Simulation summary

MnF2·H2O in Amm2, no. 38 by r2SCAN+U+rVV10 -> unit-cell volume 120.5 Å³, number of atoms in the cell 12
ScFeGa5 in P4/mmm by MS1 -> conventional cell volume 110.9 Å³, number of formula units Z 1
ZrTa2C3 in P-3m1, no. 164 by r2SCAN -> unit cell volume 70.08 Å³, number of formula units Z 1, volume per atom 11.68 Å³
Sn4Se7 in C2, no. 5 by vdW-DF3-opt2 -> unit cell volume (22 atoms) 597.7 Å³, volume per atom 27.17 Å³